At the HSE06+D3 level, C4Cl4S3 (P-1, No. 2) (+0.75% isotropic strain within the (001) plane) shows a calculated bandgap of 3.23 eV.
At the HSE06 + spin-orbit coupling level, electrons in AgCuS (Pnma) shows a maximum PF/τ at room temperature of 22 ×10¹⁰ W/(m K² s), a maximum PF/τ at 600 K of 54 ×10¹⁰ W/(m K² s) and a maximum PF/τ at 900 K of 82 ×10¹⁰ W/(m K² s).